Simulation summary

When Rb2HfO2(O2) in Cmcm is calculated with r2SCAN meta-GGA, the unit cell volume is 493.1 Å³, the number of atoms in the cell is 28 and the volume per atom is 17.61 Å³.

When Fe2CoPt in I4/mmm is calculated with r2SCAN meta-GGA, the unit cell volume (Z = 2) is 103.0 Å³ and the volume per atom is 12.87 Å³.

When RbInSi2S6 in I4/mcm is calculated with r2SCAN meta-GGA, the unit cell volume (40 atoms) is 1188 Å³ and the volume per atom is 29.70 Å³.

We ran DFT (PBE) on rock-salt CdO and found that its unit cell volume (Z = 4) is 108.3 Å³ and its volume per atom is 13.54 Å³.

We ran AM05 on CsCl-type IrAl and found that its unit cell volume (2 atoms) is 26.63 Å³.

We ran rev-vdW-DF2 on Hf2Sn3S4Se6 in P3m1 and found that its unit cell volume (15 atoms) is 374.1 Å³ and its volume per atom is 24.94 Å³.

We ran HSE06 hybrid DFT on Nb5Ru in P4/mmm and found that its unit cell volume (Z = 1) is 102.2 Å³ and its volume per atom is 17.03 Å³.

When BaSi6 in Cmcm is calculated with PW91, the unit cell volume (28 atoms) is 572.7 Å³ and the volume per atom is 20.45 Å³.